Calculated properties

## Cs₂SiAsP (Ima2, #46)
hybrid DFT (HSE06) results
cell volume V (20 atoms): 701.5 Å³

## NaTiMoO₄ (P2/m, #10)
r2SCAN+U results
cell volume V (Z = 1): 90.51 Å³
volume per atom: 12.93 Å³

## Mg₂PdO₄ (Cmmm, #65)
SevenNet-l3i5 (machine-learned potential) results
cell volume V (Z = 2): 158.1 Å³

## BaCaZr2O6 (Cmmm)
SevenNet-l3i5 (machine-learned potential) results
cell volume V: 293.1 Å³
number of formula units Z: 2

## Mg2ZrTiO6 (R3)
SevenNet-0+D3(BJ) (machine-learned potential) results
cell volume V (hexagonal axes): 658.8 Å³
number of formula units Z: 6
volume per atom: 10.98 Å³

## VS (Pmmn)
DFT (r2SCAN) results
cell volume V: 63.64 Å³
number of atoms in the cell: 4

## FeCoIn (P3m1, #156)
DFT (LDA) results
cell volume V: 77.71 Å³
number of atoms in the cell: 6
volume per atom: 12.95 Å³

## K2Li2SnTe4 (Fmm2)
MACE-MPA-0+D3(BJ) (machine-learned potential) results
cell volume V (Z = 4): 1111 Å³
volume per atom: 30.86 Å³

## Bi2MgTe4 (P3m1)
r2SCAN+rVV10 results
cell volume V: 242.4 Å³
number of atoms in the cell: 7
volume per atom: 34.63 Å³

## Mn₂IrPtAlSi (P2₁/m, #11)
DFT (r2SCAN) results
cell volume V (12 atoms): 176.6 Å³

## Mg₃ZnTe₄ (P-43m, #215)
r2SCAN+rVV10 results
cell volume V: 256.5 Å³
number of formula units Z: 1

## 1T-TiS2 (P-3m1)
rVV10 results
cell volume V (3 atoms): 58.63 Å³

## LaGa₂Al₆ (P4/mmm, #123)
DFT (r2SCAN) results
cell volume V (Z = 1): 166.0 Å³

## Zr₃Ir (Pm-3n, #223)
DFT-PBE results
cell volume V: 158.9 Å³
number of atoms in the cell: 8

## TiNbAl₄ (Amm2, #38)
HSE12 results
cell volume V (12 atoms): 188.8 Å³

## CdHgSSe (I-4m2, #119)
DFT (LDA) results
cell volume V: 845.8 Å³
number of formula units Z: 8

## YTiSb (P4/nmm)
hybrid DFT (HSE06) results
cell volume V: 138.2 Å³
number of formula units Z: 2
volume per atom: 23.04 Å³

## La₆RhCo₂ (P-31m, #162)
DFT-PBEsol results
cell volume V: 269.0 Å³
number of formula units Z: 1

## LaGaAl (I4₁md, #109)
DFT (r2SCAN) results
cell volume V (Z = 4): 294.7 Å³
volume per atom: 24.56 Å³

## W₂IrPt (Pmmm, #47)
PET-OMat-S (machine-learned potential) results
cell volume V (4 atoms): 61.51 Å³

## Cu₃Ag (R-3m, #166)
DFT (r2SCAN) results
cell volume V (hexagonal axes, 24 atoms): 313.9 Å³

## AgIn₅ (P4/mmm, #123)
hybrid DFT (HSE06) results
cell volume V: 148.7 Å³
number of formula units Z: 1

## LiMn₂Ge₂ (I4/mmm, #139)
DFT (r2SCAN) results
cell volume V (10 atoms): 176.4 Å³
volume per atom: 17.64 Å³

## Sc₃Pt₂Al (Immm, #71)
SOGGA results
cell volume V: 220.6 Å³
number of formula units Z: 2
volume per atom: 18.38 Å³

## HfZr2SeSTe4 (Cm)
optPBE-vdW results
cell volume V: 540.7 Å³
number of formula units Z: 2

## Pt₅Ni₃ (I-4m2, #119)
EAM (force field) results
cell volume V: 212.5 Å³
number of formula units Z: 2

## Mn₃HgSe₂Te₂ (P3m1, #156)
DFT (r2SCAN) results
remark: not the ground state
cell volume V: 237.6 Å³
number of atoms in the cell: 8

## Pd5Ag2Au5 (P-4m2)
DFT (r2SCAN) results
cell volume V: 196.1 Å³
number of formula units Z: 1

## Ca₂ZnGe₂O₇ (P-42₁m, #113)
hybrid DFT (HSE06) results
cell volume V: 330.5 Å³
number of atoms in the cell: 24

## Ag₄Hg₄V₃O₁₂(PO₄) (C2, #5)
DFT (r2SCAN) results
cell volume V (56 atoms): 798.0 Å³

## GeVCSn (Pmm2, #25)
DFT (r2SCAN) results
cell volume V: 74.25 Å³
number of atoms in the cell: 4
volume per atom: 18.56 Å³

## RaCu₂Cl₆ (Immm, #71)
PET-MAD-S 1.6 (machine-learned potential) results
cell volume V (Z = 2): 445.3 Å³
volume per atom: 24.74 Å³